Simulation summary

1. nickel scandium sulfide NiSc₂S₄ in Fd-3m: PBEsol+DMFT (remark: not the ground state) largest screened d-shell local moment in the paramagnetic phase 0.893 μB, maximum short-time (τ = 0) d-shell moment 1.243 μB, mass enhancement m*/m 2.179
2. strontium copper manganese germanide SrCuMnGe₂ in I-4m2: PBEsol+DMFT largest screened d-shell local moment in the paramagnetic phase 3.144 μB, maximum short-time (τ = 0) d-shell moment 3.372 μB
3. intermetallic PtPd₄Ni₄ in I4/mmm, neutral vacant Ni site, 27-atom cell: PBEsol+DMFT largest screened d-shell local moment in the paramagnetic phase 0.681 μB, maximum short-time (τ = 0) d-shell moment 1.062 μB
4. SrRuZnH6 in R3m: PBEsol+DMFT largest screened d-shell local moment in the paramagnetic phase 0.051 μB, maximum short-time (τ = 0) d-shell moment 1.229 μB
5. YCo3B2 in P6/mmm: PBEsol+DMFT largest screened d-shell local moment in the paramagnetic phase 0.134 μB, maximum short-time (τ = 0) d-shell moment 1.421 μB, mass enhancement m*/m 1.333
6. sodium lanthanum vanadium oxide NaLaVO₄ in P4/nmm, -2.25% uniaxial strain along [001]: PBEsol+DMFT (remark: not the ground state) largest screened d-shell local moment in the paramagnetic phase 0.986 μB, maximum short-time (τ = 0) d-shell moment 1.577 μB
7. intermetallic GaPd₂Cu in Fm-3m: PBEsol+DMFT largest screened d-shell local moment in the paramagnetic phase 0.017 μB, maximum short-time (τ = 0) d-shell moment 0.690 μB, mass enhancement m*/m 1.017
8. Nb2Mo in Cmcm: PBEsol+DMFT largest screened d-shell local moment in the paramagnetic phase 0.090 μB, maximum short-time (τ = 0) d-shell moment 1.744 μB, mass enhancement m*/m 1.102
9. VB in P21/m: PBEsol+DMFT largest screened d-shell local moment in the paramagnetic phase 0.054 μB, maximum short-time (τ = 0) d-shell moment 1.765 μB, mass enhancement m*/m 1.178
10. magnesium nickel hydride MgNiH₃ in Pm-3m: PBEsol+DMFT largest screened d-shell local moment in the paramagnetic phase 0.033 μB, maximum short-time (τ = 0) d-shell moment 0.891 μB, mass enhancement m*/m 1.103
11. intermetallic Co₂Cu₇Sn₃ in P3m1: PBEsol+DMFT largest screened d-shell local moment in the paramagnetic phase 0.383 μB, maximum short-time (τ = 0) d-shell moment 1.381 μB, mass enhancement m*/m 1.458
12. intermetallic Ti₂Pt in I4/mmm: PBEsol+DMFT largest screened d-shell local moment in the paramagnetic phase 0.096 μB, maximum short-time (τ = 0) d-shell moment 1.631 μB, mass enhancement m*/m 1.136
13. TaCo2Al5 in I4/mmm: PBEsol+DMFT largest screened d-shell local moment in the paramagnetic phase 0.088 μB, maximum short-time (τ = 0) d-shell moment 1.302 μB, mass enhancement m*/m 1.286
14. intermetallic CoCuAl in P3m1: PBEsol+DMFT largest screened d-shell local moment in the paramagnetic phase 1.074 μB, maximum short-time (τ = 0) d-shell moment 1.696 μB, mass enhancement m*/m 2.415
15. CrMn2Si in P4/mmm: PBEsol+DMFT largest screened d-shell local moment in the paramagnetic phase 0.227 μB, maximum short-time (τ = 0) d-shell moment 1.905 μB
16. L10 CoPt in P4/mmm: PBEsol+DMFT largest screened d-shell local moment in the paramagnetic phase 1.406 μB, maximum short-time (τ = 0) d-shell moment 1.849 μB, mass enhancement m*/m 3.268